crystal	case	theory	remark	E(0/1+) - E_VBM [eV]	E_CBM - E(0/1+) [eV]
layered hexagonal MgMoN2	Tb dopant on a Mg site	HSE06	further charges may be stable; 4f levels left out	1.20	0.04